First-principles data

Task: estimate the SCAN result for tungsten monocarbide (P6$_3$/mmc).
Answer: unit cell volume 41.45 Å³ and number of atoms in the cell 4

Task: estimate the PET-MAD-S 1.6 (machine-learned potential) result for FrGaS$_2$ (C2/c).
Answer: unit cell volume (16 atoms) 530.8 Å³

Task: estimate the r2SCAN result for RuMo$_2$Al (Ama2).
Answer: unit-cell volume 235.1 Å³, number of formula units Z 4 and volume per atom 14.70 Å³

Task: estimate the PBEsol result for ZnAl$_2$SiN$_4$ (I$\bar{4}$2m) (remark: doubtful: it relaxed to a cell whose proportions differ from the given one's by over 8%).
Answer: unit cell volume (Z = 2) 165.6 Å³

Q: What does PBEsol give for rock-salt ScP (Fm-3m)?
A: The volume of the unit cell is 144.9 Å³ and the number of atoms in the cell is 8.

Q: What does vdW-DF2 give for CdCu$_2$Zn$_4$ (I4/mmm)?
A: The conventional cell volume (14 atoms) is 246.8 Å³.

Q: What does MACE-MPA-0+D3(BJ) (machine-learned potential) give for GeSi3O8 (P3)?
A: The volume of the unit cell (12 atoms) is 194.8 Å³.

Task: estimate the r2SCAN result for Rb$_2$MgHgF$_6$ (R$\bar{3}$m).
Answer: unit cell volume (hexagonal axes) 1006 Å³ and number of atoms in the cell 60

Q: What does SevenNet-0 (machine-learned potential) give for InB$_4$Sb$_5$ (Imm2)?
A: The volume of the conventional unit cell (Z = 2) is 417.1 Å³ and the volume per atom is 20.86 Å³.

Q: What does PET-MAD-S 1.6 (machine-learned potential) give for SrGe$_2$Bi (P4/mmm)?
A: The cell volume is 102.1 Å³, the number of atoms in the cell is 4 and the volume per atom is 25.52 Å³.

Task: estimate the GFN1-xTB (tight binding) result for Ga$_3$AlN$_4$ (Cm).
Answer: unit cell volume 204.8 Å³ and number of atoms in the cell 16

Task: estimate the MACE-MPA-0 (machine-learned potential) result for TiSi$_2$C$_2$Sn (P3m1).
Answer: volume of the conventional unit cell 84.23 Å³ and number of formula units Z 1

Task: estimate the PBEsol result for GdCd$_4$O(BO$_3$)$_3$ (Cm).
Answer: unit cell volume (36 atoms) 428.4 Å³ and volume per atom 11.90 Å³

Q: What does PBEsol give for BiPtSe (P213)?
A: The unit-cell volume (Z = 4) is 267.7 Å³.

Task: estimate the r2SCANh result for Bi$_3$ScTa$_{12}$O$_{36}$ (Cm).
Answer: cell volume 1308 Å³ and number of atoms in the cell 104

Task: estimate the LDA result for SrRhAl4Si2 (P4/mmm).
Answer: volume of the unit cell (Z = 1) 141.3 Å³